Crystal & Space group & Functional & E_hull [meV per atom] & Cohesion energy [eV per atom] & D_calc [g/cc] \\
\hline
Sr3ZnTc2O9 & P-3m1 & DFT-r2SCAN & 3 & 5.34 & 5.99 \\